Calculated properties

SnCsSe3 (P-1) by r2SCAN+rVV10 => rate of change of the band gap with pressure -159 meV/GPa, calculated derivative of the band gap with respect to ln V 1.82 eV, calculated V(∂Eg^dir/∂V) 0.94 eV, bulk modulus B 11.4 GPa
SrSbAsO6 (P312), at 300 K by DFT (r2SCAN) => cubic force at classical thermal amplitudes (% of harmonic) 12, Γ_4ph as a percentage of Γ_total for heat-carrying phonons 5, Wigner coherence term as a percentage of total κL 2